Simulation summary

Hf3NbTa4Ge4 (Amm2) was studied in DFT-PBEsol, where its unit cell volume equals 423.4 Å³, its number of formula units Z equals 2 and its volume per atom equals 17.64 Å³.
UAs2 (P4/nmm) was studied in DFT-PBE, where its unit cell volume equals 127.0 Å³, its number of atoms in the cell equals 6 and its volume per atom equals 21.16 Å³.